[the Boltzmann equation for a metal (on r2SCAN's electron-phonon coupling, with PBEsol's spin-orbit correction)] BaHg (Pm3̄m): electron mean free path λ at room temperature (r2SCAN, with any SOC correction) = 6.3 nm, phonon-limited electrical resistivity at room temperature (r2SCAN, including any spin-orbit correction) = 27.37 μΩ-cm, r2SCAN resistivity of a square wire of width 8 nm at room temperature, including any spin-orbit correction = 38.9 μΩ-cm, Drude scattering time τ at room temperature = 8.67 fs, r2SCAN electrical resistivity anisotropy ratio (max/min, including any SOC correction) = 1.00, minimum over directions of the phonon-limited resistivity ρ at room temperature (r2SCAN, with SOC correction if any) = 27.37 μΩ-cm